Computed values

Within MS0, CrCd3 [Pm-3m, #221] (remark: not the ground state) is found to have a total magnetic moment per atom of 1.0 μB per atom.

Within r²SCAN+U, MgZn2Ti3O8 [C2/m, #12] is found to have an electron DOS mass m_de of 1.7 m0, a conduction band effective density of states N_c at 300 K of 5.8e+19 cm^-3, an energy of the next same-spin conduction band above the lowest conduction band of 0.07 eV, a m_h* of 8.3 m0, a hole density-of-states effective mass of 6.6 m0 and an effective density of states at the valence band edge at 300 K of 4.3e+20 cm^-3.

Within r2SCAN meta-GGA, Ca2P2Se6 [P2_1/c, #14] (temp. 300 K) is found to have a median heat-carrier MFP of 19 nm, a median group velocity of heat-carrying phonons of 2.0 km s⁻¹ and a median phonon scattering time for heat-carrying modes of 8.8 ps.

The hydrogen-vacancy pair (H_i–V_O) in wurtzite BeO was studied in HSE06 hybrid DFT (remark: the atom fills the vacancy), where its (1+/3+) charge transition level above the VBM equals 1.56 eV, its (1+/3+) charge transition level below the CBM equals 8.01 eV, its (1-/1+) charge transition level above the VBM equals 7.07 eV and its (1-/1+) charge transition level below the CBM equals 2.51 eV.

HfAsSe [Immm, #71] was studied in r2SCAN meta-GGA, where its shortest As–As bond length equals 2.47 angstrom and its nearest-neighbour Hf–Se distance equals 2.71 angstrom.

the BP(001)/NiGa interface was studied in r²SCAN with HSE06 band edges (remark: this method failed a lab check: a barrier's change between two contacts on one III–V crystal; this method failed a lab check: a barrier's change between two nitrides or other such compounds on Si or Ge), where its n-SBH equals 1.36 eV and its p-SBH equals 0.58 eV.

Within HSE06 hybrid DFT, RbMnP2O7 [P2_1/c, #14] is found to have a calculated electronic band gap of 3.1 eV.

Within r2SCAN meta-GGA, the (011) facet of Ba4ZrN4 [P-1, #2] (top layer Ba, then Ba and N) (remark: The ionisation energy lies outside the usual range, so it may be wrong) is found to have a Δz of surface Ba (positive away from the slab center) of -0.13 angstrom.

The vacancy-potassium pair (V_O–K_Sn) in tetragonal SnO was studied in HSE06 hybrid DFT (remark: at or just beyond a band edge in HSE06), where its (1-/1+) charge transition level above the VBM equals 0.66 eV.

orthorhombic RuGa2(001) with a trigonal SrZn2P2(0001) overlayer was studied in r²SCAN+rVV10, where its work of separation equals 1.45 J/m^2, its shortest distance across the interface equals 2.48 angstrom and its interface dipole equals -0.18 eV.

Sc3Rh2Si4 [Pnma, #62] was studied in r2SCAN meta-GGA, where its ΔE_f equals -1.0 eV atom⁻¹.

Li2PtBr6 [P-31m, #162] was studied in r²SCAN+rVV10 shifted to the HSE06 gap, where its refractive index perpendicular to the c axis at 589 nm equals 2.39 and its real part of the refractive index for E ∥ c at 589 nm equals 2.27.

Within HSE06 hybrid DFT, BaSbO3 [C2/m, #12] (+0.75% [001] uniaxial strain) is found to have a lattice parameter a of 10.37 angstrom, a lattice parameter b of 5.963 angstrom, a unit cell dimension c of 6.046 angstrom, a crystallographic density D_x of 6.708 g/cm³, an average distance from each atom to its closest neighbor of 2.187 angstrom and a minimum distance from Sb to its nearest neighbors of 2.005 angstrom.

Within r2SCAN meta-GGA, LiScP2O7 [P2_1, #4] is found to have an electron polaron coupling constant α of 6.58, a hole Fröhlich coupling constant of 9.22 and an average ħω_LO of 82 meV.

Within r2SCAN meta-GGA, Hf4AuSb [C2/m, #12] is found to have a main component V_zz of the EFG tensor at Sb of 11.3 ×10²¹ V/m², a η_Q(Sb) of 0.58, a magnitude of e²qQ/h at the Sb site of 149 MHz and a highest nuclear quadrupole resonance frequency of antimony of 42.3 MHz.

AgGa5Sn [P4/mmm, #123] was studied in r2SCAN meta-GGA, where its resistivity–mean free path product along the worst axis equals 8.55 ×10⁻¹⁶ Ω m².